Calculated properties

crystal  space group  method  result
HfMn4Ni15  P4/mmm  DFT-r2SCAN  volume of the unit cell 229.6 Å³; number of formula units Z 1
monoclinic yttrium aluminum nitride (YAl₅N₆)  C2/m  r2SCAN+rVV10  volume of the unit cell (24 atoms) 224.4 Å³
ZrSi  P63/mmc  DFT (LDA)  volume of the unit cell 78.59 Å³; number of atoms in the cell 4
trigonal Hf₄ZrSSe₉  P3m1  r2SCAN+D3(BJ)  volume of the unit cell (15 atoms) 374.9 Å³
tetragonal Th-Co-Au-Pb compound Th₂CoAuPb₂  I4̄2d  DFT-r2SCAN  volume of the unit cell (24 atoms) 625.0 Å³
monoclinic magnesium tantalum oxide (Mg₂TaO₃)  C2/m  DFT-r2SCAN  volume of the unit cell 119.2 Å³; number of atoms in the cell 12
thortveitite-type Lu₂Si₂O₇  -  MACE-MPA-0 (machine-learned potential)  volume of the unit cell 280.1 Å³; number of atoms in the cell 22
trigonal sodium zirconium bromide (Na₂ZrBr₆)  P3̄1m  rev-vdW-DF2  volume of the unit cell 276.8 Å³; number of atoms in the cell 9
orthorhombic hafnium zirconium titanium oxide (HfZrTi₂O₈)  Pmmm  SevenNet-0 (machine-learned potential)  volume of the unit cell 142.8 Å³; number of atoms in the cell 12
orthorhombic SrCuSF  Cmcm  DFT-r2SCAN  volume of the unit cell 320.8 Å³; number of formula units Z 4
orthorhombic cesium potassium chromium fluoride (CsKCrF₅)  Cmcm  PBE+U  volume of the unit cell 607.7 Å³; number of atoms in the cell 32; volume per atom 18.99 Å³
V10Ga6C  P-31m  DFT-r2SCAN  volume of the unit cell (Z = 1) 225.8 Å³; volume per atom 13.28 Å³
AlSiTe3  C2/m  rVV10  volume of the unit cell (20 atoms) 601.6 Å³
orthorhombic rubidium yttrium magnesium telluride (RbYMgTe₃)  Cmcm  r2SCAN+rVV10  volume of the unit cell 846.2 Å³; number of formula units Z 4
orthorhombic YRu₂SiC  Cmcm  DFT-r2SCAN  volume of the unit cell 298.8 Å³; number of formula units Z 4
tetragonal SnPbSi₂Ge₄  I4̄  DFT-PBEsol  volume of the unit cell (16 atoms) 401.4 Å³